Simulation summary

In3Ga2As5 (C2), (100) biaxial strain, ε = +2.4% by r2SCAN => maximum distance from As to its first-shell neighbors 2.672 Å, strain perpendicular to the (100) plane -2.131 %